First-principles data

[MACE-MPA-0 (machine-learned potential)] C15 Ni2Pu: volume of the unit cell = 362.8 Å³, number of formula units Z = 8